Calculated properties

Crystal  Space group  Method  Total spin moment [μB/formula unit]
ZrSb  Cmcm  r2SCAN meta-GGA  0.1